compound  space group  case  functional  remark  result
CdInSbS  R3m, rhombohedral  n-type carriers  HSE06 with spin–orbit coupling  -  peak τ-scaled power factor σS²/τ at 300 K 1.0 ×10¹⁰ W/(m K² s); peak τ-scaled power factor σS²/τ at 600 K 3.5 ×10¹⁰ W/(m K² s); peak τ-scaled power factor σS²/τ at 900 K 6.8 ×10¹⁰ W/(m K² s)
Ti2AlC  R-3m, rhombohedral  -1% biaxial strain in the (11-20) plane  PET-OMat-S (machine-learned potential)  -  lowest optical phonon frequency at Γ (imaginary shown as negative) 183.6 1/cm
Y4NiCu3  Pmm2  -  DFT (r2SCAN)  -  ε″ (interband, 0.5 eV) 65; ε″ (interband, 0.75 eV) 55; ε″ (interband, 1 eV) 38; ε″ (interband, 1.25 eV) 29; ε″ (interband, 1.5 eV) 23; ε″ (interband, 2 eV) 15
In2AlAs3  I-4m2, tetragonal  -  r2SCAN+rVV10  -  rms vibrational amplitude of indium along a single axis at T = 0 K 0.041 angstrom; rms vibrational amplitude of aluminum along a single axis at T = 0 K 0.053 angstrom; rms vibrational amplitude of arsenic along a single axis at T = 0 K 0.042 angstrom
a-(In2O3)0.717(Ga2O3)0.17(ZnO)0.113  -  -  r2SCAN+rVV10  a learned potential made the glass  Cahill minimum lattice thermal conductivity at 300 K 0.89 W/m-K; high-T Cahill-Watson-Pohl minimum thermal conductivity 0.99 W/m-K; longitudinal elastic wave speed 4.94 km s⁻¹; shear wave speed 2.45 km s⁻¹
Mg5ZnN4  Pmmn  interstitial H  a hydrogen-like model (on r2SCAN's band mass)  a hydrogen-like estimate  deepest defect level measured from the nearest band edge 0.02 eV
Rb4AcU3Te8  R-3m  -  r2SCAN+rVV10  -  μ_0M 0.16 T
Li3B7O12  P-1, triclinic  -  DFT (r2SCAN)  -  electron mass 6° off the ab-plane normal 0.60 mₑ; electron mass in a direction 40° away from the perpendicular to the b–c plane 0.82 mₑ; electron effective mass at 35° from the b axis 0.89 mₑ
Ca5LaIn6  Cmmm, orthorhombic  -  DFT (r2SCAN)  -  mean atoms-in-molecules (AIM) charge on Ca 1.31 e; mean atoms-in-molecules (AIM) charge on La 1.21 e; mean atoms-in-molecules (AIM) charge on In -1.29 e
Li4Ba3Sn8  C2/m  -  DFT (r2SCAN)  -  density of states at the Fermi level with spin-orbit coupling 0.14 per eV per atom
Cu3Zn2Al  Cmmm  -  DFT (r2SCAN)  -  ε″ (interband, 0.5 eV) 31; ε″ (interband, 0.75 eV) 12; ε″ (interband, 1 eV) 4.0; ε″ (interband, 1.25 eV) 2.0; ε″ (interband, 1.5 eV) 1.3; ε″ (interband, 2 eV) 12
double perovskite Sr2EuRuO6  -  at 300 K  DFT (r2SCAN)  -  frequency at which the normalised accumulated lattice thermal conductivity reaches 50% 56 1/cm; frequency at which the normalised accumulated lattice thermal conductivity reaches 90% 153 1/cm
MgSeO3 (magnesium selenite)  Pnma, orthorhombic  europium atom occupying a magnesium lattice site (Eu_Mg)  r2SCAN with HSE06 band edges  further charges may be stable  emission FWHM at 300 K for electron capture in charge state +1 0.54 eV
rock salt-type NaF (001)/Au (111) interface  -  -  r2SCAN+rVV10 with HSE06 band edges  -  n-SBH 5.02 eV
Na3TeH  Pm-3m, cubic  -  DFT-PBEsol  -  static dielectric constant ε_0 12.3
C19H17ClO  P21, monoclinic  -  r2SCAN+rVV10  -  EFG V_zz (O) 17.2 ×10²¹ V/m²; EFG asymmetry parameter η at the O site 0.71; O quadrupolar coupling magnitude 10.7 MHz; maximum oxygen nuclear quadrupole resonance (NQR) frequency 2.96 MHz; EFG V_zz (Cl) 34.6 ×10²¹ V/m²; EFG asymmetry parameter η at the Cl site 0.15